Simulation summary

Crystal & Symmetry & Functional & Remark & Result \\
\hline
Sc$_{2}$CF$_{2}$ & P$\bar{3}$m1, trigonal & PET-MAD-S 1.6 (machine-learned potential) & - & unit cell volume 64.12 Å³; number of formula units Z 1; volume per atom 12.82 Å³ \\
NiLiO$_{2}$ & C2/m, monoclinic & DFT-r2SCAN & - & unit cell volume (Z = 2) 66.56 Å³ \\
Fe$_{3}$Ag$_{2}$Ge & R$\bar{3}$m, rhombohedral & PET-OMat-S (machine-learned potential) & not the ground state & volume of the unit cell (hexagonal axes, 18 atoms) 261.7 Å³ \\
BiGaSr$_{2}$O$_{6}$ & Fm$\bar{3}$m, cubic & LAK & - & conventional cell volume (Z = 4) 537.1 Å³ \\
CaCo2AsP & I4mm & DFT-HSE06 & doubtful & unit cell volume (Z = 2) 150.0 Å³ \\
Re$_{2}$W$_{3}$Ta$_{2}$ & I4/mmm, tetragonal & DFT-PBEsol & - & volume of the unit cell (14 atoms) 221.9 Å³ \\
Mo$_{3}$WSe$_{4}$Te$_{4}$ & P3m1, trigonal & rVV10 & - & volume of the conventional unit cell 286.2 Å³; number of formula units Z 1 \\
Ac2CdCl8 & C2/m & r²SCAN+rVV10 & - & cell volume V (Z = 2) 614.0 Å³ \\
Mo2Sb3 & R-3c & DFT-PBEsol & - & volume of the unit cell (hexagonal axes) 669.7 Å³; number of atoms in the cell 30 \\
AlPS$_{4}$ & I$\bar{4}$, tetragonal & MACE-MPA-0 (machine-learned potential) & - & unit cell volume (12 atoms) 280.9 Å³ \\
Mg2Zn5Hg3S6Se4 & C2 & DFT-r2SCAN & - & unit cell volume 928.9 Å³; number of formula units Z 2; volume per atom 23.22 Å³ \\
zinc-blende InP & F$\bar{4}$3m, cubic & DFT-PBE & - & unit cell volume (Z = 4) 211.6 Å³ \\
CdNa$_{2}$SiO$_{4}$ & Pmm2, orthorhombic & DFT-PBEsol & - & unit-cell volume 87.22 Å³; number of atoms in the cell 8 \\
HfPt$_{3}$K$_{2}$S$_{6}$ & R$\bar{3}$m, rhombohedral & optB86b-vdW & - & unit-cell volume (hexagonal axes) 808.9 Å³; number of formula units Z 3 \\
TiCu2 & P6/mmm & PET-OMat-S (machine-learned potential) & - & unit cell volume (Z = 1) 39.65 Å³ \\
Fe$_{2}$SrSb$_{2}$ & P$\bar{3}$m1, trigonal & DFT-PBEsol & - & unit cell volume 115.4 Å³; number of formula units Z 1 \\
AlAc$_{3}$S$_{6}$ & Cmc2$_{1}$, orthorhombic & r²SCAN+rVV10 & - & cell volume 1128 Å³; number of formula units Z 4 \\
BaSrSnTe3 & C2/m & DFT-PBEsol & - & conventional cell volume 877.5 Å³; number of atoms in the cell 24 \\
coesite (SiO$_{2}$) & - & PET-OMat-S (machine-learned potential) & - & cell volume (48 atoms) 569.7 Å³ \\
ZrSe & P4/nmm, tetragonal & rVV10 & - & volume of the conventional unit cell 85.65 Å³; number of atoms in the cell 4; volume per atom 21.41 Å³ \\
GaAlH4SeSBrCl5 & P1 & r²SCAN+rVV10 & - & volume of the conventional unit cell 303.0 Å³; number of atoms in the cell 14 \\
rutile ZnF2 & P42/mnm & DFT-PBEsol & - & unit cell volume (Z = 2) 69.51 Å³; volume per atom 11.59 Å³ \\
K3LaBr6 & Fm-3m & DFT-r2SCAN & - & conventional cell volume 1724 Å³; number of formula units Z 4; volume per atom 43.10 Å³ \\
Ni$_{4}$CaSb$_{2}$ & P4$_{2}$/mnm, tetragonal & DFT-r2SCAN & - & volume of the conventional unit cell (Z = 2) 228.0 Å³ \\